formula & symmetry & system & method & remark & result & experiment \\
\hline
Sr$_{3}$Cu$_{2}$Sc$_{2}$O$_{5}$S$_{2}$ & No. 139 & - & PBE0 & - & ΔE$_{f}$ -2.6 eV atom⁻¹ & - \\
Ni5PbSi & P4/mmm & - & WC & doubtful: it includes the strain energy of another functional's geometry & ΔE$_{f}$ -0.2 eV atom⁻¹ & - \\
La$_{11}$Pd$_{4}$Al$_{9}$ & No. 65 & - & r²SCAN & - & total magnetic moment per atom 0.0 μB/atom & - \\
trechmannite (AgAsS$_{2}$) & - & - & r²SCAN & - & total magnetic moment per atom 0.0 μB/atom & - \\
TlInTe$_{2}$(110) [I4/mcm]/HfO$_{2}$(11$\bar{1}$) [P2$_{1}$/c] & - & - & r2SCAN+rVV10 & - & work of separation per unit area 0.47 J/m^2; closest atomic contact across the interface 2.62 angstrom; interfacial dipole -0.43 eV & - \\
NbCuGa & No. 139 & - & r²SCAN & - & wavelength of the reflectance dip 510 nm; dip reflectance 47 % & - \\
C$_{3}$H$_{7}$NO$_{2}$ & No. 2 & at a pressure of 1 GPa & r2SCAN+D3(BJ) & doubtful: two programs disagree under rVV10 & electron effective mass m* 2.58 m_e & - \\
Mo$_{2}$WSe$_{6}$ & No. 8 & at a pressure of 1.5 GPa & HSE06+D3 & without LO-TO splitting & highest-frequency Γ mode without LO–TO splitting 365 1/cm & - \\
La$_{2}$CoCuC & No. 123 & - & r²SCAN & - & worst-axis ρ$_{0λ}$ 29.7 ×10⁻¹⁶ Ω m² & - \\
Y$_{2}$GeBr$_{2}$ & No. 166 & - & r2SCAN+rVV10 & - & energy above the hull (EAH) 0.0 meV per atom; atomisation energy per atom 4.84 eV atom⁻¹; crystal density 4.75 g/cm³ & - \\
SrV(AsO$_{4}$)$_{2}$ & No. 12 & - & r2SCAN+U & - & shear modulus μ 45.5 GPa; tensile modulus 111 GPa; Poisson ratio 0.21; crystal density 4.25 g/cm³; bulk modulus (K) 56.7 GPa; universal anisotropy factor A$_{U}$ 0.89 & - \\
non-crystalline Ga–Ge–Se (26 at.% Ga, 40 at.% Ge and 34 at.% Se) & - & - & r2SCAN+rVV10 & a learned potential made the glass; this method failed its lab check; its conductivities tend to be low & κ$_{AF}$ at 600 K 0.293 W/mK & - \\
β-stannous sulfide & - & - & r2SCAN with spin–orbit coupling & The undoped crystal's own electrons and holes change the coefficient by 10 μV/K or more up to 10¹⁸ per cm³ at 600 K and up to 10¹⁹ at 900 K, and the second set's often at heavier doping and lower temperature too. Those values hang on the gap, and on giving electrons and holes the same relaxation time. r2SCAN usually makes a gap too narrow. HSE06 gives these bands a gap of 0.55 eV & intrinsic σ/τ along the a axis at 300 K 0.0023 ×10¹⁸ per Ω m s; intrinsic σ/τ along the a axis at 600 K 0.12 ×10¹⁸ per Ω m s; intrinsic σ/τ along the a axis at 900 K 0.60 ×10¹⁸ per Ω m s; intrinsic σ/τ along b at 300 K 0.0040 ×10¹⁸ per Ω m s; intrinsic σ/τ along b at 600 K 0.24 ×10¹⁸ per Ω m s; intrinsic σ/τ along b at 900 K 1.3 ×10¹⁸ per Ω m s & - \\
NdBi$_{2}$O$_{4}$Br & No. 123 & bromine-on-oxygen antisite & r2SCAN with HSE06 band edges & further charges may be stable; 4f levels left out & (+1/0) CTL above the VBM 2.13 eV; (+1/0) CTL below the CBM 0.01 eV & - \\
yttrium(III) fluoride & No. 176 & titanium atom occupying an yttrium lattice site & HSE & further charges may be stable & (+1/0) CTL above the VBM 4.26 eV; (+1/0) CTL below the CBM 6.17 eV; (0/−1) CTL above the VBM 6.92 eV; (0/−1) CTL below the CBM 3.51 eV; (−1/−3) CTL above the VBM 10.24 eV; (−1/−3) CTL below the CBM 0.19 eV & - \\
Ti$_{3}$Si & No. 63 & - & r2SCAN+rVV10 & - & calculated E$_{gap}$ 0.0 eV & - \\
elemental iron & No. 166 & - & r²SCAN & - & L* 80; CIE a* 1; CIE b* 1; CIELAB chroma 2 & - \\
SrCu$_{2}$GeSb$_{2}$ & No. 164 & with the lattice vectors of SrCu$_{2}$SnSb$_{2}$ & PET-MAD-S 1.6 (machine-learned potential) & - & bulk modulus K 39 GPa & - \\
trimagnesium diantimonide & No. 43 & - & r2SCAN+rVV10 & - & energy above the hull (EAH) 106 meV per atom; atomisation energy per atom 2.59 eV atom⁻¹; crystal density 3.68 g/cm³; ΔH$_{f}$ (incl. SOC) -0.387 eV atom⁻¹ & Mg3Sb2 (hexagonal, P-3m1): formation enthalpy -0.6219 eV/atom (298 K); Mg3Sb2 (α, P-3m1): density 4.01 g/cm³ (calculated from X-ray cell) \\
Ti$_{3}$Pt$_{2}$Au & No. 123 & - & PET-OMat-S (machine-learned potential) & doubtful: the cell is unstable against strain in DFT & elastic stiffness c11 172.7 GPa; elastic stiffness c12 191.3 GPa; elastic stiffness c13 108.0 GPa; elastic stiffness c33 295.3 GPa; elastic stiffness c44 52.23 GPa & - \\
amorphous Si79N14H7 at 2.344 g/cm³ & - & - & r2SCAN+rVV10 & a learned potential made the glass; this method failed its lab check; its conductivities tend to be low & Allen–Feldman thermal conductivity κ$_{AF}$ at 300 K 0.715 W/mK; coefficient of thermal diffusivity at 300 K 0.409 mm²/s & - \\
Pt$_{5}$S$_{4}$Se$_{6}$ & No. 164 & - & r2SCAN+D3(BJ) & - & calculated energy of the lowest unoccupied state relative to the highest occupied state 0.190 eV & - \\
C7H5NO5 & P-1 & +1.6% biaxial strain in the (100) plane & r2SCAN+rVV10 & doubtful & electron effective mass m* 3.54 m_e & - \\
Y$_{3}$Co$_{2}$Te$_{2}$ & No. 164 & - & r2SCAN+rVV10 & the magnetic order is undecided & maximum magnetic moment on an individual atom 1.71 μB; magnetisation μ$_{0M}$ 0.18 T; magnitude of the spin polarisation of the Fermi-level density of states 40 %; magnetic energy difference ΔE = E$_{other}$ − E$_{FM}$ (lowest-energy other order) 1 meV per magnetic atom & - \\